r2SCAN with spin–orbit coupling predicts that AgCuZnSnTe4 in I-4 (remark: The undoped crystal's own electrons and holes change the coefficient by 10 μV/K or more up to 10²⁰ per cm³ at 300 K, up to 10²⁰ at 600 K and up to 10²⁰ at 900 K, and the second set's often at heavier doping and lower temperature too. Those values, of which some even have their sign reversed, hang on the overlap, and on giving electrons and holes the same relaxation time. r2SCAN can close a real gap. HSE06 gives these bands a gap of 0.24 eV) has a Seebeck coefficient S (undoped, DOS scattering, 300 K) of -51 μV/K, a Seebeck coefficient S (undoped, DOS scattering, 600 K) of -51 μV/K and a Seebeck coefficient S (undoped, DOS scattering, 900 K) of -41 μV/K.
r2SCAN with spin–orbit coupling predicts that Ag₂KS₄Sb in I-42m (remark: The undoped crystal's own electrons and holes change the coefficient by 10 μV/K or more up to 10¹⁹ per cm³ at 900 K, and the second set's often at heavier doping and lower temperature too. Those values hang on the gap, and on giving electrons and holes the same relaxation time. r2SCAN usually makes a gap too narrow. HSE06 gives these bands a gap of 1.28 eV) has a Seebeck coefficient S (undoped, DOS scattering, 300 K) of -821 μV/K, a Seebeck coefficient S (undoped, DOS scattering, 600 K) of -447 μV/K and a Seebeck coefficient S (undoped, DOS scattering, 900 K) of -317 μV/K.
HSE06 with spin–orbit coupling gives AsGa₄Sb₃ in I-42m a Seebeck coefficient S (undoped, DOS scattering, 600 K) of -542 μV/K and a Seebeck coefficient S (undoped, DOS scattering, 900 K) of -355 μV/K.
r2SCAN with spin–orbit coupling predicts that Ga₂Se₅ in I4/m has a Seebeck coefficient S (undoped, DOS scattering, 900 K) of -755 μV/K.